Calculated properties

formula & space group & functional & result \\
\hline
TlIn5S8 & Cm, monoclinic & r2SCAN+rVV10 & unit-cell volume (Z = 2) 657.7 Å³; volume per atom 23.49 Å³ \\
CuZnGaTe3 & Cm, monoclinic & HSE06 & volume of the unit cell (12 atoms) 337.7 Å³ \\
YCl3 & P63/m, hexagonal & r2SCAN+D4 & volume of the unit cell 190.0 Å³; number of atoms in the cell 8 \\
Sn2O3 & P21/c & r2SCAN & volume of the conventional unit cell 308.2 Å³; number of atoms in the cell 20 \\
La4AuIn & P4/mmm, tetragonal & PBEsol & unit-cell volume 348.7 Å³; number of atoms in the cell 12 \\
alpha-W & - & LDA & volume of the unit cell 30.78 Å³; number of atoms in the cell 2; volume per atom 15.39 Å³ \\
marcasite RuP2 & - & PBE & cell volume 88.19 Å³; number of formula units Z 2; volume per atom 14.70 Å³ \\
Zr3Se2 & I4/mmm, tetragonal & r2SCAN+rVV10 & cell volume (10 atoms) 216.4 Å³ \\